Simulation summary

## B2 WMo (Pm-3m)
PBEsol+SOC results
phonon energy at 50% accumulation of the 77 K electrical resistivity: 20 meV

## Cs3LaPm2S6 (C2/m)
r²SCAN+rVV10 results
me*: 0.53 mₑ

## Pb5S2I6 (C2/m, #12)
r²SCAN+rVV10 results
compression modulus: 22 GPa

## Ce2C2Cl (C2/c, #15)
hybrid DFT (HSE06) results
theoretical band gap Eg: 0.00 eV